First-principles data

We ran AM05 on SnCrO<sub>2</sub> [P6<sub>3</sub>/mmc, no. 194] (uudd state) and found that its largest spin moment on one atom is 2.836 μB and its energy relative to the parallel start is 1.702 meV per Cr atom. We ran HSE12 on GdSbO<sub>4</sub> [I4<sub>1</sub>/a, no. 88] and found that its largest spin moment on one atom is 6.952 μB. We ran SCAN+rVV10 on LiNi2IO6 [R3] and found that its largest spin moment on one atom is 1.650 μB. We ran DFT-PBEsol on the (11-20) surface of HCoOCl [P63mc] (4.9 Å film) and found that its largest spin moment on one atom is 2.406 μB. When GdO<sub>2</sub> [C2/m, no. 12] is calculated with HISS, the largest spin moment on one atom is 6.927 μB. We ran BLYP on MoSrF<sub>6</sub> [P312, no. 149] (ε<sub>biax</sub> = +1.6% in the (11-20) plane) and found that its largest spin moment on one atom is 1.048 μB. When BaCoF6 [R-3m] is calculated with HISS, the largest spin moment on one atom is 3.685 μB. We ran SCAN+rVV10 on MgV2S4 [Fd-3m] (spins up-up-down-down) and found that its largest spin moment on one atom is 1.772 μB and its energy relative to the parallel start is -26.24 meV per V atom.